Simulation summary

Hf<sub>2</sub>Mn<sub>3</sub>SiH<sub>3</sub> (space group R3m, No. 160) by r2SCAN => conventional cell volume (hexagonal axes, Z = 3) 286.2 Å³
Ca<sub>3</sub>Hg<sub>4</sub>Po (space group R-3m, No. 166) by r2SCAN => conventional cell volume (hexagonal axes) 1356 Å³, number of formula units Z 6, volume per atom 28.25 Å³